With HSE06 hybrid DFT, we obtain for a tungsten-for-niobium substitution (W_Nb) in Nb28.57O71.43 glass (remark: this method failed its lab check; a learned potential made the glass; the carrier often lies away from the defect) a standard deviation over sites of the transition level above valence band (0/-1) of 0.26 eV, a standard deviation over sites of the transition level above valence band (+1/-1) of 0.07 eV, a standard deviation over sites of the transition level above valence band (0/-2) of 0.15 eV and a standard deviation over sites of the transition level above valence band (+1/-2) of 0.06 eV.

With r2SCAN meta-GGA, we obtain for TiNbCo (Cmcm) a calculated band gap of 0.00 eV.

With r2SCAN meta-GGA, we obtain for Ag2BiSnSe4 (R3m) a states at Fermi level with spin-orbit coupling of 0.45 per eV per atom.

With r2SCAN meta-GGA, we obtain for ordered Hf0.5Zr0.5O2 (P21) (T/K = 300) a lattice thermal conductivity (a) of 8.5 W/(m K), a lattice thermal conductivity (b) of 10 W/(m K) and a lattice thermal conductivity (c) of 7.8 W/(m K).

With HSE06 hybrid DFT, we obtain for In2SiBi2 (C2/m) (remark: doubtful) a density of states within about 0.2 eV of the Fermi level of 0.391 states/eV per atom.

Calculations on TaRhCu2 (I-4m2) with r2SCAN meta-GGA yield an interband ε2 (0.5 eV) of 60, an interband ε2 (0.75 eV) of 45, an interband ε2 (1 eV) of 32, an interband ε2 (1.25 eV) of 29, an interband ε2 (1.5 eV) of 27 and an interband ε2 (2 eV) of 23.

With DFT (PBEsol), we obtain for θ-TaN (biaxially strained by +1.5% in the (10-10) plane) a lowest optical phonon at the zone centre (negative if imaginary) of 497.9 cm⁻¹.

Calculations on Mg3Al2O6 (R3m) with rigid-ion Morse (force field) yield a shear modulus (Hill average) of 31.09 GPa, a Young's modulus (Hill average) of 87.96 GPa, an elastic constant C11 of 216.4 GPa, an elastic constant C12 of 184.4 GPa, an elastic constant C13 of 113.7 GPa and an elastic constant C33 of 292.8 GPa.